Calculated properties

With DFT-r2SCAN, we obtain for rock-salt SrS a total magnetic moment per formula unit of 0.00 μB.
Calculations on Y2Ta4Co3C3 in C2/c with DFT-r2SCAN yield a total magnetic moment per formula unit of 1.3 μB.
Calculations on VTiTe4 in P2/m, No. 10 with DFT-PBE yield a total magnetic moment per formula unit of 1.43 μB.
Calculations on Ba12V4O19 in C2, No. 5 with DFT-r2SCAN (remark: the magnetic order is undecided) yield a total magnetic moment per formula unit of 4.00 μB.
With r2SCAN+rVV10, we obtain for FrFeF6 in R-3m, No. 166 (remark: other calculations of this phase find no net moment) a total magnetic moment per formula unit of 3.00 μB.
Calculations on Cs2KNpCl6 in R-3m, No. 166 with r2SCAN+U yield a total magnetic moment per formula unit of 4.0 μB.
Calculations on Mn2NiSn in P4/mmm, No. 123 with LAK (remark: another spin order may be lower) yield a total magnetic moment per formula unit of 8.03 μB.
With SCAN, we obtain for NbMnB4 in Pmmm, No. 47 a total magnetic moment per formula unit of 0.00 μB.
With r2SCAN+U, we obtain for Ni8Cr2O11 in P-3, No. 147 a total magnetic moment per formula unit of 0.00 μB.
With r2SCAN+rVV10, we obtain for Zn2Sn2As3P in P-3m1, No. 164 a total magnetic moment per formula unit of 0.00 μB.
With DFT-r2SCAN, we obtain for MnTiO3 in Imma, No. 74 (remark: not the ground state) a total magnetic moment per formula unit of 5.0 μB.
With DFT-PBEsol, we obtain for IrRh2Co3Ni2 in C2/m (remark: another spin order may be lower) a total magnetic moment per formula unit of 6.77 μB.
With DFT-r2SCAN, we obtain for LaYAg2 in P4/mmm, No. 123 a total magnetic moment per formula unit of 0.11 μB.
With SCAN, we obtain for AlPO4 in I-4 a total magnetic moment per formula unit of 0.00 μB.
Calculations on Co2PtPd in Pmmm, No. 47 with DFT-HSE06 (remark: another spin order may be lower) yield a total magnetic moment per formula unit of 5.03 μB.
Calculations on Ba4TiGe3O12 in P1, No. 1 with DFT-HSE06 yield a total magnetic moment per formula unit of 0.00 μB.